ZnMgS2 [P-4m2, No. 115]
functional: r2SCAN
magnetic moment per formula unit: 0.00 μB

CuLaF6 [R-3m, No. 166]
functional: BLYP
total spin moment: 0.00 μB per formula unit

Ni2FeTa [P4/mmm, No. 123]
functional: WC
net moment m per formula unit: 0.86 μB

AgKSb [P6_3/mmc, No. 194]
functional: PBEsol
magnetic moment: 0.00 μB/formula unit

KAuI2 (potassium diiodoaurate) [I4/mcm, No. 140]
functional: r2SCAN
magnetic moment: 0.00 μB per formula unit

YSc2TiN4 [I4/mmm]
functional: r2SCAN
net moment m per formula unit: 0.00 μB

IrLuH3 [Pm-3m, No. 221]
functional: PBE
net moment per formula unit: 0.00 μB

CoRh3Ir4 [C2/m]
functional: r2SCAN
total magnetic moment: 0.00 μB per formula unit

pyrochlore yttrium dititanate
functional: r2SCAN+rVV10
total spin moment per formula unit: 0.00 μB

RuTiLaO6 [P6_322, No. 182]
functional: r2SCAN+U
net moment: 0.00 μB/formula unit

vanadium dioxide(R)
functional: PBE
net magnetic moment: 1.00 μB per formula unit

B3C3N2 [P-4m2, No. 115]
functional: r2SCAN
net moment m per formula unit: 0.00 μB

Al3WTi6 [P2_1/m, No. 11]
functional: r2SCAN
net moment m per formula unit: 0.00 μB

PoO2 (polonium dioxide) [Fm-3m, No. 225]
functional: r2SCAN
magnetic moment: 0.00 μB per formula unit

Ta2TiZnO8 [P2, No. 3]
functional: r2SCANh
net moment: 0.00 μB/formula unit

NbCrO3 [R-3c, No. 167]
functional: v2-sregTM
remark: another spin order may be lower
magnetic moment: 4.89 μB/formula unit

AlRu3Co4 [Cm, No. 8]
functional: TM
remark: another spin order may be lower
total magnetization: 5.40 μB per formula unit

HBO2 (metaboric acid) [P2_12_12_1, No. 19]
functional: r2SCAN+rVV10
total magnetic moment: 0.00 μB/formula unit

Cu3NdS3 [P-31m, No. 162]
functional: r2SCAN
remark: 4f moments left out
magnetic moment per formula unit: 0.00 μB

V2LaNaO6 [Fm-3m, No. 225]
functional: r2SCAN
total spin moment: 0.00 μB per formula unit

Ra2GaSbO6 [Fm-3m]
functional: r2SCAN
magnetic moment per formula unit: 0.00 μB

LaVO3 (lanthanum vanadite) [R-3c, No. 167]
functional: PBEsol
remark: other calculations of this phase find no net moment
total magnetization: 2.00 μB per formula unit

Pd3CoNa4O8 [C2/m, No. 12]
functional: r2SCAN+U
total magnetic moment: 1.00 μB per formula unit

Mg8Zn3GaSe12 [Cm]
functional: r2SCAN
total spin moment per formula unit: 0.00 μB

FeMnCaGe2 [I-4m2, No. 119]
functional: LDA
remark: other calculations of this phase find no net moment
total spin moment per formula unit: 3.19 μB

AlFeCo2 [P4/mmm, No. 123]
functional: r2SCAN
net magnetic moment: 5.01 μB/formula unit

MnRhP [P-62m]
functional: PBE
magnetic moment per formula unit: 3.11 μB

ReZn4N5 [Cc, No. 9]
functional: HSE06
total magnetic moment per formula unit: 0.00 μB

Zn4Cu2Sr9O14 [C2/m, No. 12]
functional: HSE06
total spin moment: 0.00 μB/formula unit

ZnSb4N6H18S7 [P-1, No. 2]
functional: r2SCAN+D4
net magnetic moment: 0.00 μB/formula unit

NaLi2MnF6 [P21/c]
functional: r2SCAN
remark: another spin order may be lower
net moment m per formula unit: 4.0 μB

OsRu3 [P6_3/mmc, No. 194]
functional: r2SCAN
magnetic moment: 0.00 μB per formula unit